At the r2SCAN+rVV10 level, triclinic BiAs2S4 (space group P1) shows a NN As–S separation of 2.19 Å and a NN Bi–S separation of 2.60 Å. At the DFT-r2SCAN level, cubic GaMo6Si (space group Pm-3) shows an incompressibility of 254 GPa.